Simulation summary

* LaScAl2O6 in P4/mmm: MACE-MPA-0 (machine-learned potential) unit cell volume 103.5 Å³, number of atoms in the cell 10